Computed values

Compound  Symmetry  Functional  Result
CdAsP  I212121  SevenNet-l3i5 (machine-learned potential)  unit cell volume (Z = 4) 296.5 Å³
chromium tin germanide Cr2SnGe3  Amm2, orthorhombic  PET-OMat-S (machine-learned potential)  unit cell volume (12 atoms) 184.0 Å³
TiTe4  P4/mcc  LDA  conventional cell volume 277.8 Å³; number of formula units Z 2; volume per atom 27.78 Å³
C15H7N3S2  P21/m, monoclinic  r²SCAN+rVV10  unit-cell volume 657.7 Å³; number of formula units Z 2
Ta-Rh-Ni compound Ta2RhNi8  P-1, triclinic  HSE  volume of the unit cell 130.9 Å³; number of formula units Z 1
Cl4O5S3  P1, triclinic  rev-vdW-DF2  cell volume V 250.4 Å³; number of formula units Z 1
radium chloride Ra3Cl  P6322, hexagonal  r²SCAN  unit cell volume (Z = 2) 466.1 Å³
zinc metagermanate ilmenite  -  PET-OMAD-S (machine-learned potential)  cell volume V (hexagonal axes) 297.4 Å³; number of formula units Z 6
scandium iron cobalt boride ScFe2Co2B4  P42mc, tetragonal  GGA-PBE  unit cell volume (18 atoms) 167.6 Å³; volume per atom 9.310 Å³
Al2NP  R3m  HSE06+D3(BJ)  unit cell volume (hexagonal axes, 12 atoms) 174.2 Å³
S3SeZn4  P3m1, trigonal  GGA-PBEsol  unit-cell volume 160.1 Å³; number of formula units Z 1
Ti-Mo-Pt compound TiMoPt2  Pmmm, orthorhombic  r²SCAN  volume of the unit cell 60.56 Å³; number of atoms in the cell 4; volume per atom 15.14 Å³